Simulation summary

[r2SCAN] Sc5Zn2Te (I4/mcm): plasma frequency = 1.85 eV, rms Fermi velocity = 2.21 ×10⁵ m/s, resistivity times mean free path = 35.0 ×10⁻¹⁶ Ω m², lowest plasma frequency = 1.53 eV, highest plasma frequency = 2.37 eV, resistivity times mean free path along best axis = 23.0 ×10⁻¹⁶ Ω m²
[r2SCAN] tetragonal La3YCu4 intermetallic (No. 123): plasma frequency = 4.85 eV, rms Fermi velocity = 5.61 ×10⁵ m/s, resistivity times mean free path = 12.3 ×10⁻¹⁶ Ω m², lowest plasma frequency = 4.07 eV, highest plasma frequency = 5.19 eV, resistivity times mean free path along best axis = 10.8 ×10⁻¹⁶ Ω m²
[r2SCAN] Th4P3N2 (C2/m): plasma frequency = 2.16 eV, rms Fermi velocity = 3.55 ×10⁵ m/s, resistivity times mean free path = 39.9 ×10⁻¹⁶ Ω m², lowest plasma frequency = 1.32 eV, highest plasma frequency = 2.94 eV, resistivity times mean free path along best axis = 23.3 ×10⁻¹⁶ Ω m²
[r2SCAN] hexagonal calcium silver silicide (CaAgSi) (No. 187): plasma frequency = 3.31 eV, rms Fermi velocity = 7.74 ×10⁵ m/s, resistivity times mean free path = 35.7 ×10⁻¹⁶ Ω m², lowest plasma frequency = 0.65 eV, highest plasma frequency = 4.03 eV, resistivity times mean free path along best axis = 24.1 ×10⁻¹⁶ Ω m²
[r2SCAN] tetragonal Cu2CoGa intermetallic (No. 123): plasma frequency = 6.35 eV, rms Fermi velocity = 9.00 ×10⁵ m/s, resistivity times mean free path = 11.8 ×10⁻¹⁶ Ω m², lowest plasma frequency = 5.91 eV, highest plasma frequency = 6.55 eV, resistivity times mean free path along best axis = 11.1 ×10⁻¹⁶ Ω m²
[r2SCAN] HfZr4Cu (P4/mmm): plasma frequency = 3.78 eV, rms Fermi velocity = 3.23 ×10⁵ m/s, resistivity times mean free path = 12.3 ×10⁻¹⁶ Ω m², lowest plasma frequency = 2.97 eV, highest plasma frequency = 4.13 eV, resistivity times mean free path along best axis = 10.1 ×10⁻¹⁶ Ω m²
[r2SCAN] Cu2HgF4 (C2/c): plasma frequency = 2.68 eV, rms Fermi velocity = 3.97 ×10⁵ m/s, resistivity times mean free path = 44.5 ×10⁻¹⁶ Ω m², lowest plasma frequency = 0.88 eV, highest plasma frequency = 4.47 eV, resistivity times mean free path along best axis = 20.4 ×10⁻¹⁶ Ω m²
[r2SCAN] orthorhombic Y3Zr2Zn3 intermetallic (No. 71): plasma frequency = 2.92 eV, rms Fermi velocity = 3.33 ×10⁵ m/s, resistivity times mean free path = 20.6 ×10⁻¹⁶ Ω m², lowest plasma frequency = 1.96 eV, highest plasma frequency = 3.79 eV, resistivity times mean free path along best axis = 13.2 ×10⁻¹⁶ Ω m²
[r2SCAN+rVV10] Ba2LaGeSe5 (Cmc21): plasma frequency = 2.16 eV, rms Fermi velocity = 11.2 ×10⁵ m/s, resistivity times mean free path = 118 ×10⁻¹⁶ Ω m², lowest plasma frequency = 0.10 eV, highest plasma frequency = 3.74 eV, resistivity times mean free path along best axis = 39.3 ×10⁻¹⁶ Ω m²
[r2SCAN] orthorhombic yttrium scandium phosphide (YSc3P4) (No. 65): plasma frequency = 2.25 eV, rms Fermi velocity = 6.33 ×10⁵ m/s, resistivity times mean free path = 63.9 ×10⁻¹⁶ Ω m², lowest plasma frequency = 2.14 eV, highest plasma frequency = 2.44 eV, resistivity times mean free path along best axis = 55.6 ×10⁻¹⁶ Ω m²
[r2SCAN] Pd2Pt4Cu (C2/m): plasma frequency = 4.11 eV, rms Fermi velocity = 2.76 ×10⁵ m/s, resistivity times mean free path = 10.0 ×10⁻¹⁶ Ω m², lowest plasma frequency = 3.63 eV, highest plasma frequency = 4.43 eV, resistivity times mean free path along best axis = 8.84 ×10⁻¹⁶ Ω m²
[r2SCAN] orthorhombic CaYZn10 intermetallic (No. 47): plasma frequency = 5.19 eV, rms Fermi velocity = 7.69 ×10⁵ m/s, resistivity times mean free path = 15.0 ×10⁻¹⁶ Ω m², lowest plasma frequency = 4.34 eV, highest plasma frequency = 6.02 eV, resistivity times mean free path along best axis = 12.3 ×10⁻¹⁶ Ω m²
[r2SCAN] tetragonal NiPd9Cu2 intermetallic (No. 123): plasma frequency = 5.94 eV, rms Fermi velocity = 4.25 ×10⁵ m/s, lowest plasma frequency = 5.86 eV, highest plasma frequency = 5.98 eV
[r2SCAN] Mn4SbSe8 (R-3m): plasma frequency = 1.76 eV, rms Fermi velocity = 3.15 ×10⁵ m/s, resistivity times mean free path = 53.5 ×10⁻¹⁶ Ω m², lowest plasma frequency = 1.47 eV, highest plasma frequency = 1.88 eV, resistivity times mean free path along best axis = 47.4 ×10⁻¹⁶ Ω m²
[r2SCAN] monoclinic Y4Ni4Ga intermetallic (No. 12): plasma frequency = 3.25 eV, rms Fermi velocity = 3.35 ×10⁵ m/s, resistivity times mean free path = 16.7 ×10⁻¹⁶ Ω m², lowest plasma frequency = 2.52 eV, highest plasma frequency = 4.29 eV, resistivity times mean free path along best axis = 10.3 ×10⁻¹⁶ Ω m²
[r2SCAN] ZrGa2Al3 (C2/c): plasma frequency = 4.35 eV, rms Fermi velocity = 6.22 ×10⁵ m/s, resistivity times mean free path = 18.1 ×10⁻¹⁶ Ω m², lowest plasma frequency = 3.75 eV, highest plasma frequency = 5.18 eV, resistivity times mean free path along best axis = 13.8 ×10⁻¹⁶ Ω m²
[r2SCAN] Sc2Pd2In (P4/mbm): plasma frequency = 3.42 eV, rms Fermi velocity = 4.51 ×10⁵ m/s, resistivity times mean free path = 20.5 ×10⁻¹⁶ Ω m², lowest plasma frequency = 2.71 eV, highest plasma frequency = 4.53 eV, resistivity times mean free path along best axis = 13.3 ×10⁻¹⁶ Ω m²
[r2SCAN] tetragonal Ti5Ta2FeCo2 intermetallic (No. 127): plasma frequency = 2.98 eV, rms Fermi velocity = 2.27 ×10⁵ m/s, resistivity times mean free path = 14.2 ×10⁻¹⁶ Ω m², lowest plasma frequency = 1.92 eV, highest plasma frequency = 4.40 eV, resistivity times mean free path along best axis = 7.07 ×10⁻¹⁶ Ω m²
[r2SCAN] Zr6C2N (P42/mnm): plasma frequency = 3.51 eV, rms Fermi velocity = 3.34 ×10⁵ m/s, resistivity times mean free path = 14.9 ×10⁻¹⁶ Ω m², lowest plasma frequency = 3.36 eV, highest plasma frequency = 3.78 eV, resistivity times mean free path along best axis = 13.6 ×10⁻¹⁶ Ω m²
[r2SCAN] La2TiRh3As4 (P-4m2): plasma frequency = 2.67 eV, rms Fermi velocity = 4.32 ×10⁵ m/s, resistivity times mean free path = 36.5 ×10⁻¹⁶ Ω m², lowest plasma frequency = 0.69 eV, highest plasma frequency = 3.23 eV, resistivity times mean free path along best axis = 25.8 ×10⁻¹⁶ Ω m²
[r2SCAN] orthorhombic HfMoMn intermetallic (No. 74): plasma frequency = 3.15 eV, rms Fermi velocity = 3.22 ×10⁵ m/s, resistivity times mean free path = 16.8 ×10⁻¹⁶ Ω m², lowest plasma frequency = 2.17 eV, highest plasma frequency = 3.68 eV, resistivity times mean free path along best axis = 12.5 ×10⁻¹⁶ Ω m²
[r2SCAN] orthorhombic AsCeO2Ti (No. 63): plasma frequency = 1.69 eV, rms Fermi velocity = 1.44 ×10⁵ m/s, resistivity times mean free path = 49.1 ×10⁻¹⁶ Ω m², lowest plasma frequency = 0.29 eV, highest plasma frequency = 2.24 eV, resistivity times mean free path along best axis = 31.2 ×10⁻¹⁶ Ω m²
[r2SCAN+rVV10] Ba2Pt (R-3m): plasma frequency = 2.50 eV, rms Fermi velocity = 4.93 ×10⁵ m/s, resistivity times mean free path = 40.2 ×10⁻¹⁶ Ω m², lowest plasma frequency = 2.47 eV, highest plasma frequency = 2.52 eV, resistivity times mean free path along best axis = 38.6 ×10⁻¹⁶ Ω m²
[r2SCAN] orthorhombic Bi2GePd8 (No. 71): plasma frequency = 4.46 eV, rms Fermi velocity = 5.68 ×10⁵ m/s, resistivity times mean free path = 14.7 ×10⁻¹⁶ Ω m², lowest plasma frequency = 3.52 eV, highest plasma frequency = 5.37 eV, resistivity times mean free path along best axis = 10.4 ×10⁻¹⁶ Ω m²
[r2SCAN] cubic Mg3Rh2Ga intermetallic (No. 227): plasma frequency = 2.97 eV, rms Fermi velocity = 4.08 ×10⁵ m/s, resistivity times mean free path = 25.0 ×10⁻¹⁶ Ω m²
[r2SCAN] orthorhombic scandium iridium germanide (Sc6Ir5Ge) (No. 71): plasma frequency = 3.66 eV, rms Fermi velocity = 5.81 ×10⁵ m/s, resistivity times mean free path = 22.7 ×10⁻¹⁶ Ω m², lowest plasma frequency = 3.46 eV, highest plasma frequency = 3.79 eV, resistivity times mean free path along best axis = 21.7 ×10⁻¹⁶ Ω m²
[r2SCAN] tetragonal lanthanum scandium germanide (La2ScGe2) (No. 127): plasma frequency = 2.11 eV, rms Fermi velocity = 3.01 ×10⁵ m/s, resistivity times mean free path = 35.3 ×10⁻¹⁶ Ω m², lowest plasma frequency = 1.68 eV, highest plasma frequency = 2.30 eV, resistivity times mean free path along best axis = 30.4 ×10⁻¹⁶ Ω m²
[r2SCAN] tetragonal SrCa3Ag4 intermetallic (No. 123): plasma frequency = 5.55 eV, rms Fermi velocity = 6.43 ×10⁵ m/s, resistivity times mean free path = 11.3 ×10⁻¹⁶ Ω m², lowest plasma frequency = 5.41 eV, highest plasma frequency = 5.61 eV, resistivity times mean free path along best axis = 11.1 ×10⁻¹⁶ Ω m²
[r2SCAN] La2CoCu3As4 (P-4m2): plasma frequency = 3.23 eV, rms Fermi velocity = 4.48 ×10⁵ m/s, resistivity times mean free path = 28.0 ×10⁻¹⁶ Ω m², lowest plasma frequency = 1.16 eV, highest plasma frequency = 3.87 eV, resistivity times mean free path along best axis = 20.4 ×10⁻¹⁶ Ω m²
[r2SCAN] tetragonal copper gallium sulfide (Cu3GaS4) (No. 121): plasma frequency = 3.58 eV, rms Fermi velocity = 3.39 ×10⁵ m/s, resistivity times mean free path = 14.6 ×10⁻¹⁶ Ω m²
[r2SCAN] monoclinic Ca2Ir2Zn3 intermetallic (No. 12): plasma frequency = 3.98 eV, rms Fermi velocity = 5.06 ×10⁵ m/s, resistivity times mean free path = 16.7 ×10⁻¹⁶ Ω m², lowest plasma frequency = 2.77 eV, highest plasma frequency = 4.92 eV, resistivity times mean free path along best axis = 12.5 ×10⁻¹⁶ Ω m²
[r2SCAN] orthorhombic gold indium germanide (Au3In2Ge) (No. 36): plasma frequency = 6.20 eV, rms Fermi velocity = 9.33 ×10⁵ m/s, resistivity times mean free path = 12.6 ×10⁻¹⁶ Ω m², lowest plasma frequency = 5.60 eV, highest plasma frequency = 6.68 eV, resistivity times mean free path along best axis = 11.0 ×10⁻¹⁶ Ω m²